Simulation summary

NiLuB4 [I4/mmm, no. 139] was studied in r²SCAN, where its volume of the unit cell (48 atoms) equals 464.6 Å³ and its volume per atom equals 9.680 Å³.